Calculated properties

Task: estimate the r2SCAN+U result for AsFeMn2O6 (P-1).
Answer: E_form -1.79 eV/atom